Q: What does r2SCAN + SOC give for orthorhombic Ag₂HgGeSe₂S₂ in Fmm2, #42 (remark: The undoped crystal's own electrons and holes change the coefficient by 10 μV/K or more up to 10¹⁸ per cm³ at 300 K, up to 10¹⁹ at 600 K and up to 10²⁰ at 900 K, and the second set's often at heavier doping and lower temperature too. Those values, of which some even have their sign reversed, hang on the gap, and on giving electrons and holes the same relaxation time. r2SCAN usually makes a gap too narrow. HSE06 gives these bands a gap of 0.82 eV)?
A: The σ_c/τ (undoped, 300 K) is 0.016 ×10¹⁸ per Ω m s, the σ_c/τ (undoped, 600 K) is 0.39 ×10¹⁸ per Ω m s and the σ_c/τ (undoped, 900 K) is 1.3 ×10¹⁸ per Ω m s.

Task: estimate the r2SCAN + SOC result for monoclinic In₂GeSe₄ in C2/m, #12 (remark: The undoped crystal's own electrons and holes change the coefficient by 10 μV/K or more up to 10¹⁹ per cm³ at 600 K and up to 10²⁰ at 900 K, and the second set's often at heavier doping and lower temperature too. Those values, of which some even have their sign reversed, hang on the gap, and on giving electrons and holes the same relaxation time. r2SCAN usually makes a gap too narrow. HSE06 gives these bands a gap of 0.56 eV).
Answer: undoped σ/τ along the least conducting axis at 300 K 0.0060 ×10¹⁸ per Ω m s, undoped σ/τ along the least conducting axis at 600 K 0.29 ×10¹⁸ per Ω m s and undoped σ/τ along the least conducting axis at 900 K 1.4 ×10¹⁸ per Ω m s

Q: What does r2SCAN + SOC give for orthorhombic Sr₂MgCrN₄ in Pmmn, #59 (remark: The undoped crystal's own electrons and holes change the coefficient by 10 μV/K or more up to 10¹⁸ per cm³ at 900 K, and the second set's often at heavier doping and lower temperature too. Those values hang on the gap, and on giving electrons and holes the same relaxation time. r2SCAN usually makes a gap too narrow. HSE06 gives these bands a gap of 1.97 eV)?
A: The undoped electrical conductivity over relaxation time at 600 K is 7.8e-05 ×10¹⁸ per Ω m s and the undoped electrical conductivity over relaxation time at 900 K is 0.0068 ×10¹⁸ per Ω m s.

Q: What does HSE06 + SOC give for trigonal CaSb₄Te₇ in P3̄m1, #164?
A: The ratio of a-axis electrical conductivity to relaxation time at 300 K without doping is 0.035 ×10¹⁸ per Ω m s, the ratio of a-axis electrical conductivity to relaxation time at 600 K without doping is 0.46 ×10¹⁸ per Ω m s and the ratio of a-axis electrical conductivity to relaxation time at 900 K without doping is 1.4 ×10¹⁸ per Ω m s.

Q: What does r2SCAN + SOC give for Hf2TlC in P63/mmc (remark: The undoped crystal's own electrons and holes change the coefficient by 10 μV/K or more up to 10²¹ per cm³ at 300 K, up to 10²¹ at 600 K and up to 10²¹ at 900 K, and the second set's often at heavier doping and lower temperature too. Those values hang on the overlap, and on giving electrons and holes the same relaxation time. r2SCAN can close a real gap. HSE06 gives these bands no gap)?
A: The ratio of a-axis electrical conductivity to relaxation time at 300 K without doping is 470 ×10¹⁸ per Ω m s, the ratio of a-axis electrical conductivity to relaxation time at 600 K without doping is 470 ×10¹⁸ per Ω m s, the ratio of a-axis electrical conductivity to relaxation time at 900 K without doping is 480 ×10¹⁸ per Ω m s, the σ_c/τ (undoped, 300 K) is 54 ×10¹⁸ per Ω m s, the σ_c/τ (undoped, 600 K) is 56 ×10¹⁸ per Ω m s and the σ_c/τ (undoped, 900 K) is 58 ×10¹⁸ per Ω m s.

Task: estimate the r2SCAN + SOC result for tetragonal ZnHfN₂ in I4₁/amd, #141.
Answer: ratio of a-axis electrical conductivity to relaxation time at 900 K without doping 0.0015 ×10¹⁸ per Ω m s and σ_c/τ (undoped, 900 K) 0.00058 ×10¹⁸ per Ω m s

Task: estimate the HSE06 + SOC result for InSbSe in Pm.
Answer: undoped electrical conductivity over relaxation time at 900 K 0.0016 ×10¹⁸ per Ω m s

Q: What does r2SCAN + SOC give for Ca5As3F in I4/mcm?
A: The undoped electrical conductivity over relaxation time at 600 K is 2.4e-05 ×10¹⁸ per Ω m s and the undoped electrical conductivity over relaxation time at 900 K is 0.0029 ×10¹⁸ per Ω m s.